{"formula": "α-B", "xc": "HSE06", "cell volume V (hexagonal axes) [Å³]": 257.5, "number of atoms in the cell": 36}
{"formula": "TaV3Pt8Ni4", "sg": "I222", "xc": "PBEsol", "cell volume V (Z = 2) [Å³]": 434.2}
{"formula": "ZrTaTi₂Si₄", "sg": "Pmm2, no. 25", "xc": "PET-MAD-S 1.6 (machine-learned potential)", "cell volume V [Å³]": 127.1, "number of formula units Z": 1}
{"formula": "MnCo₅Al₆", "sg": "Cmmm, no. 65", "xc": "r2SCAN", "cell volume V [Å³]": 282.5, "number of atoms in the cell": 24}
{"formula": "PbGe₂SSe₂", "sg": "Imm2, no. 44", "xc": "PBEsol", "cell volume V (Z = 2) [Å³]": 280.4, "volume per atom [Å³]": 23.36}
{"formula": "LaAgSi", "sg": "I4₁md, no. 109", "xc": "PET-MAD-S 1.6 (machine-learned potential)", "cell volume V [Å³]": 284.2, "number of formula units Z": 4}
{"formula": "nickelphosphide (Ni₃P)", "xc": "r2SCAN", "cell volume V [Å³]": 340.2, "number of formula units Z": 8, "volume per atom [Å³]": 10.63}
{"formula": "NpMn2Ge2", "sg": "I4/mmm", "xc": "PBEsol", "remark": "not the ground state", "cell volume V (10 atoms) [Å³]": 158.9}
{"formula": "Pb₄Se₃S", "sg": "Pm3̄m, no. 221", "xc": "PET-OMAD-S (machine-learned potential)", "cell volume V [Å³]": 222.3, "number of formula units Z": 1}
{"formula": "NbNiAu", "sg": "P6̄m2, no. 187", "xc": "r2SCAN", "cell volume V (3 atoms) [Å³]": 45.12}
{"formula": "CaCuO₂Br", "sg": "I4mm, no. 107", "xc": "r²SCANh", "cell volume V (10 atoms) [Å³]": 169.2}
{"formula": "Mn₂CrFe₃O₈", "sg": "R3̄m, no. 166", "xc": "PBE+U", "cell volume V (hexagonal axes) [Å³]": 480.1, "number of formula units Z": 3}
{"formula": "Ca3CdO", "sg": "Pm-3m", "xc": "r²SCAN-L", "cell volume V (5 atoms) [Å³]": 115.0, "volume per atom [Å³]": 23.00}
{"formula": "R-Nb₂O₅", "sg": "C2/m, no. 12", "xc": "LDA", "cell volume V [Å³]": 190.4, "number of formula units Z": 2}
{"formula": "Li₄BaSrO₄", "sg": "C2/m, no. 12", "xc": "LDA", "cell volume V [Å³]": 249.3, "number of formula units Z": 2, "volume per atom [Å³]": 12.47}
{"formula": "In3AlAs3Sb", "sg": "Pmm2", "xc": "PET-MAD-S 1.6 (machine-learned potential)", "cell volume V [Å³]": 226.6, "number of formula units Z": 1, "volume per atom [Å³]": 28.32}
{"formula": "MgGa₂As₂S₄", "sg": "R3̄m, no. 166", "xc": "optB86b-vdW", "cell volume V (hexagonal axes) [Å³]": 1167, "number of formula units Z": 6}
{"formula": "ordered MgS₀.₈Se₀.₂", "sg": "R3m, no. 160", "xc": "PW91", "cell volume V (hexagonal axes) [Å³]": 730.8, "number of atoms in the cell": 30, "volume per atom [Å³]": 24.36}
{"formula": "Hf₅NbC₄", "sg": "P3̄m1, no. 164", "xc": "MACE-MPA-0 (machine-learned potential)", "cell volume V [Å³]": 149.5, "number of atoms in the cell": 10}
{"formula": "C4H4O4Pb", "sg": "P21/c", "xc": "r²SCAN+rVV10", "cell volume V (Z = 4) [Å³]": 539.2}
{"formula": "Sm₂Au₉Al₁₄", "sg": "I4/mmm, no. 139", "xc": "r2SCAN", "cell volume V (Z = 2) [Å³]": 942.0, "volume per atom [Å³]": 18.84}
{"formula": "Sc₃Ir₂Zn", "sg": "P4/mmm, no. 123", "xc": "LAK", "cell volume V (Z = 1) [Å³]": 106.8}
{"formula": "Zn₄Sn₃O₁₀", "sg": "P4̄2₁m, no. 113", "xc": "r2SCAN", "cell volume V [Å³]": 400.5, "number of atoms in the cell": 34, "volume per atom [Å³]": 11.78}
{"formula": "NbSi4C5", "sg": "I-4m2", "xc": "r2SCAN", "cell volume V [Å³]": 222.6, "number of formula units Z": 2}